Calculated properties

Formula, Symmetry, Case, observed, Method, Theoretical band gap [eV]
Y2FeNi9, Immm, -, -, DFT (r2SCAN), 0.00
BeZnSeTe, P3m1, -, -, hybrid DFT (HSE06), 2.05
SiC, Cmmm, pressure: 6 GPa, SiC (6H) at ambient pressure: band gap 3.02 eV (below 5 K), MS2, 0.00
ZnGePAs, R3m, pressure: 1 GPa, -, hybrid DFT (HSE06), 0.00